First-principles data

Crystal	Space group	Case	Method	Remark	ΔE‡_diss(CH₄*, r²SCAN) [eV]	Dissociative adsorption barrier of gas-phase CH₄ (r2SCAN) [eV]	Final-state energy for CH₄ dissociation onto adjacent sites (r2SCAN) [eV]	r²SCAN transition state energy for dissociative chemisorption of CH₄ [eV]
Sc2Ni3Ge4	Cmce	(101) surface	r2SCAN	on (101), C next to Sc, H to Ni and Sc	1.15	0.91	0.37	0.91